DFT results

La2AlI3 in P-6m2 by r2SCAN => volume of the unit cell 933.4 Å³, number of atoms in the cell 24
Ru2Rh in P-3m1 by SevenNet-l3i5 (machine-learned potential) => volume of the unit cell 84.54 Å³, number of formula units Z 2, volume per atom 14.09 Å³
SnSiO4 in F222 by PBE => volume of the unit cell 853.8 Å³, number of formula units Z 8
stannite Cu2CdSiTe4 in I-42m by PET-OMAD-S (machine-learned potential) => volume of the unit cell 439.5 Å³, number of formula units Z 2
Sc2GaN3 in I4/mmm by WC => volume of the unit cell (Z = 2) 129.6 Å³
K2CaCdSb2 in P-4m2 by HSE06 => volume of the unit cell (Z = 1) 210.2 Å³
ZnBeTe2 in I-42d by r2SCAN+rVV10 => volume of the unit cell (16 atoms) 401.3 Å³, volume per atom 25.08 Å³
HfP (hafnium monophosphide) in Fm-3m by PET-OMAD-S (machine-learned potential) => volume of the unit cell 139.3 Å³, number of atoms in the cell 8, volume per atom 17.41 Å³
C5H8NO3PS in P2_1/c by HSE06+D3 => volume of the unit cell 778.6 Å³, number of formula units Z 4, volume per atom 10.25 Å³
CuCrTe2 in R-3m by r2SCAN => volume of the unit cell (hexagonal axes, Z = 3) 330.1 Å³
CaRh3GaGe in P-6m2 by PBEsol => volume of the unit cell (Z = 1) 101.0 Å³
TaAl in I4_1/amd by r2SCAN => volume of the unit cell 133.2 Å³, number of atoms in the cell 8